Computed values

Ni1 O4 W1 in P2/c by r2SCAN+U -> bulk/shear modulus ratio 2.34, longitudinal wave velocity 5.89 km/s, transverse speed of sound 3.07 km/s, Debye sound velocity vD 3.44 km/s, Debye temperature 464 K, κL,min 1.4 W/m·K
La2 Si4 Zr3 in P21/c by DFT (r2SCAN) -> principal EFG component Vzz at the La site 12.4 ×10²¹ V/m², ηQ(La) 0.40, magnitude of the La quadrupole coupling constant 61.8 MHz, highest nuclear quadrupole resonance frequency of lanthanum 13.0 MHz
Ga3 Hf1 in Pm-3m by DFT (r2SCAN) -> imaginary part of the dielectric constant due to interband transitions at 0.5 eV 73, imaginary part of the dielectric constant due to interband transitions at 0.75 eV 55, imaginary part of the dielectric constant due to interband transitions at 1 eV 38, imaginary part of the dielectric constant due to interband transitions at 1.25 eV 28, imaginary part of the dielectric constant due to interband transitions at 1.5 eV 20, imaginary part of the dielectric constant due to interband transitions at 2 eV 14
vacancy-ordered double perovskite Rb2TiI6 by hybrid DFT (HSE06) -> calculated VBM–CBM gap 1.71 eV
Ge1 K1 Lu1 S3 in P21/m by r2SCAN+rVV10 shifted to the HSE06 gap -> calculated excess of the optical onset over the energy gap 0.13 eV, photon energy at which the direct absorption coefficient reaches 10 μm⁻¹ 2.61 eV, direct contribution to the absorption coefficient at 589 nm 4.5 per μm, limiting efficiency of a 0.5-micrometre-thick solar cell based on the direct absorption spectrum 22.6 %
a-Nb0.9Sc0.1O2.4 in contact with GaN by r2SCAN with hybrid band edges (remark: a learned potential made the glass) -> VBO (hole barrier) 1.227 eV
CaY3 in P-6m2 by DFT (r2SCAN) -> logarithmic volume derivative of the magnetic moment -0.04, K 33.5 GPa
NiGe(212)/Ge(001) interface with interstitial Cl, 1.55·10¹⁴ at./cm² by DFT (r2SCAN) (remark: another sort of site lies lower; the contact is strongly strained; an idealized interface; this method failed its lab check) -> energy difference, interstitial in the Ge interior minus principal interface site 2.08 eV, energy of an interstitial at the interface relative to the main interface site 0.00 eV, energy difference between the Ge-substitutional interface site and the main interface site (former minus latter) 0.07 eV, E(Ge site, bulk NiGe) − E(main interface site) 1.37 eV, relative energy of an interstitial in the bulk of NiGe (main interface site as zero) 3.16 eV